crystal  method  remark  result
CoSi (100) (P2$_1$3) deposited on Ag$_3$Sn (001) (Pmmn), fit 2  r2SCAN+rVV10  -  work of separation 1.99 J/m²; shortest distance across 2.47 Å; contact potential 0.205 eV
Fm-3m NbN(100) on Cmcm YBO3(100)  r2SCAN+rVV10  this method failed a lab check: work of separation  work of separation 1.19 J/m²